Task: estimate the DFT-r2SCAN result for Pt3Fe (Pmmn, no. 59).
Answer: electronic density of states N(EF) with SO coupling 0.70 per eV per atom and cohesion energy calculated with SO coupling 5.23 eV/atom

Q: What does DFT-r2SCAN give for InTi4SbN2 (P-6m2, no. 187)?
A: The electronic density of states N(EF) with SO coupling is 0.77 per eV per atom.

Task: estimate the r²SCAN+rVV10 result for UMnCsS4 (P21/m, no. 11).
Answer: electronic density of states N(EF) with SO coupling 0.43 per eV per atom

Task: estimate the DFT-r2SCAN result for HP-SnPtLa.
Answer: electronic density of states N(EF) with SO coupling 0.27 per eV per atom